DFT results

Crystal; Symmetry; Functional; Cell volume (3 atoms) [Å³]
hexagonal CrN2; P-6m2, no. 187; BEEF-vdW; 24.00